DFT results

TaLiS3 (Pnma) by DFT-PBEsol -> conventional cell volume (20 atoms) 364.1 Å³
V3Si2C2N3 (R3m) by DFT-r2SCAN (remark: doubtful) -> conventional cell volume (hexagonal axes) 267.2 Å³, number of atoms in the cell 30
Ba3Ge2N2 (P21/m) by DFT-r2SCAN -> conventional cell volume (Z = 2) 364.3 Å³, volume per atom 26.02 Å³
NiCo2PtGe4 (Pm) by DFT-PBEsol -> conventional cell volume (8 atoms) 109.8 Å³